DFT results

FeCu (P4/mmm), double counting: fixed, kelvin: 600 by r²SCAN+DMFT at 600 K with a fixed double counting => relative DMFT spectral weight of the magnetic ions at the poorer gap edge (taken as 0 for no gap or a gap set by a wide band) 0.00 %
orthoferrite TmFeO3 (100) surface, terminated by 2 O, with Tm beneath by r²SCAN+U (remark: 4f levels left out) => occupied surface-state level above the bulk VBM 0.18 eV, isotropic surface stress f (tensile positive) 0.9 N/m